TlCu2InS4 (I-4) by r²SCAN => unit cell volume 347.8 Å³, number of formula units Z 2
orthorhombic HfNb₂Si₈V (Imm2, No. 44) by MACE-MPA-0 (machine-learned potential) => unit cell volume (Z = 2) 355.0 Å³